Formula	Symmetry	Case	Method	Remark	Result	experiment
NiSbSe	Pmn2_1, #31	-	DFT-r2SCAN	-	magnetisation 0.054 T; spin polarisation at Fermi level -5 %	-
Sc4S3	R-3m	-	SCAN	doubtful: it includes the strain energy of another functional's geometry	energy of formation -1.82 eV/atom	-
InAlAs2(001) covered by Ni2B	-	-	DFT-r2SCAN	-	interface energy 1.31 J/m²	-
C18H28FeN14O2Se2	P-1, #2	-	r2SCAN+rVV10	-	energy above hull 198 meV/atom; cohesive energy 4.54 eV/atom; density 1.84 g/cm³	-
Ca3Hf2ZrN6	C2/m, #12	-	DFT-r2SCAN	-	strongest infrared line 248 cm-1; strongest infrared line's intensity 6645 km/mol; total infrared intensity 23885 km/mol; highest polar longitudinal frequency 614 cm-1	-
In3Te2S2	C2/m	-	DFT-r2SCAN	-	density of states within about 0.2 eV of the Fermi level 0.168 states/eV per atom	-
NiTe	R3m, #160	-	DFT-r2SCAN	-	density 7.97 g/cm³; energy above competing phases 5 meV/atom; states at Fermi level 0.54 per eV per atom	NiTe (NiAs type, P63/mmc): density = 8.5 g/cm³ (X-ray density, X-ray powder diffraction)
Cs2Np2S5	Cmce, #64	-	r2SCAN+rVV10	-	field gradient Vzz (Cs) -11.2 ×10²¹ V/m²; field gradient's asymmetry (Cs) 0.47; quadrupole coupling size (Cs) 0.925 MHz; highest NQR line (Cs) 0.194 MHz	-
stannite-type Cu2ZnGeSe4	-	-	r2SCAN+rVV10	-	density 5.62 g/cm³; energy above competing phases 9 meV/atom; cohesive energy 3.52 eV/atom	density = 5.54 g/cm³ (tetragonal stannite, calculated from X-ray cell)
Ni21In2P6	Fm-3m, #225	-	DFT-r2SCAN	-	shear modulus 61 GPa; Young's modulus 165 GPa	-
InGaAl2N4	R-3m, #166	uniaxial strain ∥ [0001]: -2%	DFT-r2SCAN	-	calculated smallest direct gap 3.174 eV	-
V2CuGa	P4/mmm	-	DFT-r2SCAN	-	reflectance (450 nm) 55 %; reflectance (550 nm) 54 %; reflectance (633 nm) 51 %; reflectance (650 nm) 50 %	-
AcGaO3	Pm-3m, #221	-	DFT-r2SCAN	-	shear modulus 112 GPa; Young's modulus 280 GPa	-
YVFe4	F-43m, #216	-	DFT-r2SCAN	-	field gradient Vzz (Y) 0.00 ×10²¹ V/m²; field gradient Vzz (V) 0.00 ×10²¹ V/m²; field gradient Vzz (Fe) -8.34 ×10²¹ V/m²; field gradient's asymmetry (Fe) 0.00	-
(1 1 0)-oriented V2RuGe surface	Ama2, #40	-	DFT-r2SCAN	-	work function 4.11 eV	-
Mn3N2	R-3c, #167	-	DFT-r2SCAN	-	electrons per atom (filled shells, Mn 3d) 5.4; band centre from the Fermi level (filled shells, Mn 3d) -3.41 eV; electrons per atom (filled shells, N 2p) 4.4; band centre from the Fermi level (filled shells, N 2p) -5.43 eV	-
Ca2MgSbAs	Cmc21	-	r2SCAN+rVV10	-	mean electron mass 0.35 m_e	-
Hf8InGa3C4	Imm2, #44	-	DFT-r2SCAN	-	density 11.31 g/cm³; mean distance to the nearest neighbour 2.438 Å; lattice constant a 3.284 Å; lattice constant b 28.32 Å; lattice constant c 5.682 Å; mean distance from Ga to its 12 nearest neighbours 3.123 Å	-
AmReH9	P6_3/mmc, #194	-	DFT-r2SCAN	-	mean electron mass 0.78 m_e	-
Bi3Se4(0001) (R-3m)/Sr3Ti2O7(001) (I4/mmm)	-	-	r2SCAN+rVV10	-	shortest distance across 3.22 Å; interface dipole 0.943 eV	-
CsRb2CeI8	P2/m	-	r2SCAN+rVV10	-	net moment 0.01 μB/atom	-
Ni9CuSb2	P4/mmm, #123	121Sb Mössbauer spectroscopy	DFT-r2SCAN	-	isomer shift against InSb (Sb) 2.93 mm/s; quadrupole coupling (Sb) -0.72 mm/s; field gradient Vzz (Sb) 1.64 ×10²¹ V/m²; field gradient's asymmetry (Sb) 0.00	-
MnP4O12	C2/c	-	r2SCAN+U	-	volume 12.4 Å³/atom	-
FrRh(SO4)2	P-1, #2	-	DFT-r2SCAN	-	electron density of states mass 8.4 m_e; effective density of conduction states at 300 K 6.1e+20 per cm³; distance to the next conduction band 0.15 eV; hole mass 3.5 m_e; hole density of states mass 4.8 m_e; effective density of valence states at 300 K 2.6e+20 per cm³	-
Y4Zr	I4/m, #87	-	r2SCAN+D3(BJ)+SOC	-	energy of formation 0.11 eV/atom	-
AgAl3Sb2Te2	P-4m2	-	a model fitted to full electron-phonon transport (PBEsol, on bands fitted to HSE06's, with spin-orbit coupling)	-	best power factor with holes, as a mean over directions, by a model fitted to full matrix elements 12 μW/(cm K²)	-
K3Na3Ni4O8	P1, #1	-	r2SCAN+U	-	energy of formation -1.31 eV/atom	-
(0001)-oriented WTe2 surface	R-3m, #166	-	r2SCAN+rVV10	-	surface energy 0.20 J/m2	-
glassy SiN1.333	-	Ba(Si) defect, averaged over sites	DFT-HSE06	this method missed its lab check in oxides; a learned potential made the glass; only 1 of 6 sites gave a value	vertical level above valence band (charge 0 to -1) 1.98 eV; vertical level below conduction band (charge 0 to -1) 2.46 eV	-
Lu2CCl2	R-3m	-	HSE06+SOC	-	undoped Seebeck coefficient with scattering by density of states (900 K) -934 μV/K	-
CrTiO4	P2_1/c, #14	-	DFT-HSE06	-	sizes of the largest moments within atomic spheres (Cr) 1.76 μB	-
Hg4ZnSeTe4	R3m	+0.5% uniaxial strain along [0001]	DFT-PBEsol	-	energy relative to the unstrained cell 0.147 meV/atom; uniaxial stress, positive in tension 0.299 GPa	-